Simulation summary

zinc-blende HgSe (F-43m), Ni substituting for Hg, 1 in 16
functional: DFT (r2SCAN)
substitution energy: 0.51 eV

HfTi3C2N2 (P4mm, no. 99), vanadium dopant on a Ti site (site 1 of 3), sublattice concentration 1/12
functional: SevenNet-0 (machine-learned potential)
substitution energy: 1.66 eV

PtNi2Cu5 (Pbam, no. 55), point defect Ag_Ni, sublattice concentration 1/8
functional: DFT-PBEsol
substitution energy: 0.35 eV

delta-AuSn (P63/mmc), Cu substituting for Au, 1 in 16
functional: SevenNet-l3i5 (machine-learned potential)
substitution energy: 0.37 eV

stannite-type Cu2HgSnTe4, point defect In_Cu, sublattice concentration 1/8
functional: vdW-DF2
remark: doubtful: it includes the strain energy of another functional's geometry
substitution energy: -0.08 eV

ZnTiSiO5 (Cc, no. 9), point defect Al_Zn, sublattice concentration 1/4
functional: DFT (r2SCAN)
substitution energy: -2.28 eV

WMoCuAl9 (P312, no. 149), point defect Sn_Al (site 4 of 4), sublattice concentration 1/27
functional: PET-MAD-S 1.6 (machine-learned potential)
substitution energy: 0.95 eV

La3TiSb5 (P6_3/mcm, no. 193), point defect As_Sb (8-fold site), sublattice concentration 1/20
functional: DFT (r2SCAN)
substitution energy: -0.15 eV

Zr5Pb3O (P6_3/mcm, no. 193), point defect N_O, sublattice concentration 1/4
functional: hybrid DFT (HSE06)
substitution energy: 1.40 eV

Sr2PdCuAs2 (P-6m2, no. 187), point defect Ba_Sr, sublattice concentration 1/8
functional: OFR2
remark: doubtful: it includes the strain energy of another functional's geometry
substitution energy: 0.13 eV

SnGe5S3Te3 (P1, no. 1), point defect Li_Ge (site 3 of 5), sublattice concentration 1/10
functional: SOGGA
remark: doubtful: it includes the strain energy of another functional's geometry
substitution energy: -1.61 eV

TaIr (Pmma, no. 51), point defect Pt_Ir (site 2 of 2), sublattice concentration 1/12
functional: TM
remark: doubtful: it includes the strain energy of another functional's geometry
substitution energy: -0.17 eV

Sb2Se2Te (R3m, no. 160), point defect Ta_Sb (next to 6 Se), sublattice concentration 1/14
functional: rVV10
substitution energy: 0.01 eV

Ba2GeAs2 (P2_1/c, no. 14), point defect S_As (site 2 of 2), sublattice concentration 1/16
functional: DFT-PBEsol
substitution energy: -0.83 eV

ilmenite-type zinc metagermanate, point defect Nb_Ge, sublattice concentration 1/8
functional: DFT-PBEsol
substitution energy: -1.32 eV

iron digermanide (I4/mcm, no. 140), point defect Ni_Fe, sublattice concentration 1/8
functional: hybrid DFT (HSE06)
remark: doubtful
substitution energy: -0.17 eV